Simulation summary

We ran PBEsol+D3(BJ) on NaSH [P4/nmm] and found that its unit cell volume is 100.2 Å³ and its number of atoms in the cell is 6.
When B3 BeTe is calculated with MACE-MPA-0 (machine-learned potential), the unit cell volume is 185.4 Å³ and the number of formula units Z is 4.
We ran r²SCAN on KBeAs [P6₃/mmc] and found that its cell volume is 135.8 Å³ and its number of formula units Z is 2.
When Ba₄Sr₈Mg₃In [I4mm] is calculated with PET-OMat-S (machine-learned potential), the volume of the conventional unit cell is 1545 Å³ and the number of atoms in the cell is 32.
We ran r²SCAN+rVV10 on SrPbTe2 [R-3m] and found that its volume of the conventional unit cell (hexagonal axes, 12 atoms) is 430.1 Å³ and its volume per atom is 35.84 Å³.
We ran r²SCAN on RbErP2O7 [P21/c] and found that its volume of the conventional unit cell is 700.0 Å³, its number of atoms in the cell is 44 and its volume per atom is 15.91 Å³.
We ran r²SCAN+rVV10 on WCu [P4/mmm] and found that its volume of the conventional unit cell is 27.14 Å³ and its number of atoms in the cell is 2.
When WZ InAs is calculated with MACE-MPA-0+D3(BJ) (machine-learned potential), the unit cell volume (4 atoms) is 115.0 Å³ and the volume per atom is 28.76 Å³.
When Ge₃SnSe₂Te₂ [Pmmm] is calculated with PET-MAD-S 1.6 (machine-learned potential), the unit cell volume is 207.5 Å³ and the number of formula units Z is 1.
We ran r²SCAN on Sc₅O₇ [C2/m] and found that its volume of the conventional unit cell is 294.7 Å³ and its number of formula units Z is 2.
When Ca₂LaCuSe₄ [Cmmm] is calculated with r²SCAN, the cell volume V is 405.6 Å³ and the number of atoms in the cell is 16.
When Cs₂Np₂O₇ [C2/m] is calculated with r²SCAN+U, the conventional cell volume (22 atoms) is 427.7 Å³.
When CaBeSe₂ [I4̄2d] is calculated with PET-OMAD-S (machine-learned potential), the cell volume V is 341.4 Å³, the number of formula units Z is 4 and the volume per atom is 21.33 Å³.
When La7Y24SnO48 [R-3] is calculated with HSE06, the unit cell volume (hexagonal axes) is 3730 Å³ and the number of atoms in the cell is 240.
When VPdPt [Fmm2] is calculated with PBEsol, the cell volume V (48 atoms) is 672.4 Å³.
When hexagonal WSi2 [P6222] is calculated with r²SCAN, the cell volume V is 120.2 Å³ and the number of formula units Z is 3.
When Ba2Mo2NO5 [P4/mmm] is calculated with MACE-MPA-0 (machine-learned potential), the unit cell volume is 142.1 Å³ and the number of formula units Z is 1.
We ran GFN1-xTB (tight binding) on CuAu-I Al₀.₅Ga₀.₅As and found that its cell volume V (4 atoms) is 91.21 Å³ and its volume per atom is 22.80 Å³.
We ran r²SCAN-L on RhPb [P6/mmm] and found that its volume of the conventional unit cell (Z = 3) is 128.8 Å³ and its volume per atom is 21.47 Å³.
When Ru₂VO₄F₂ [Pnnm] is calculated with r²SCAN+U, the unit cell volume is 197.6 Å³, the number of atoms in the cell is 18 and the volume per atom is 10.98 Å³.
We ran PET-MAD-S 1.6 (machine-learned potential) on Cs2K2BeSb2 [R-3m] and found that its unit cell volume (hexagonal axes, Z = 3) is 962.4 Å³ and its volume per atom is 45.83 Å³.
We ran LDA on Nb₃W₅ [Im3̄m] and found that its volume of the conventional unit cell (16 atoms) is 256.1 Å³ and its volume per atom is 16.01 Å³.
When Ag₃NbSeTe₃ [Ima2] is calculated with MACE-MPA-0 (machine-learned potential), the volume of the conventional unit cell is 1060 Å³ and the number of atoms in the cell is 32.
We ran PET-OMat-S (machine-learned potential) on GdScGe [I4/mmm] and found that its volume of the unit cell (Z = 4) is 285.6 Å³.
We ran r²SCAN on LiCo₃S₈ [R3̄] and found that its volume of the unit cell (hexagonal axes, 36 atoms) is 524.2 Å³.
When Cs₂CeTb₂Se₆ [C2/m] is calculated with r²SCAN+rVV10, the cell volume V is 766.5 Å³ and the number of atoms in the cell is 22.
We ran PBEsol+U on Fr₂MoAgI₆ [Fm3̄m] and found that its cell volume V (Z = 4) is 1521 Å³ and its volume per atom is 38.03 Å³.
When RhMo₂Te₄ [P1] is calculated with HSE06+D3, the volume of the unit cell (Z = 2) is 323.5 Å³.
We ran r²SCAN on ScWC₂ [R3̄m] and found that its volume of the unit cell (hexagonal axes) is 133.2 Å³ and its number of formula units Z is 3.
We ran r²SCAN+rVV10 on MgSb₆ [C2/m] and found that its volume of the conventional unit cell is 507.5 Å³ and its number of atoms in the cell is 14.
We ran r²SCAN+U on BaFeO₂Br [C2/m] and found that its unit cell volume is 430.2 Å³ and its number of atoms in the cell is 20.
We ran Stillinger-Weber (force field) on wurtzite ZnSe [P63mc] and found that its unit cell volume is 91.09 Å³ and its number of atoms in the cell is 4.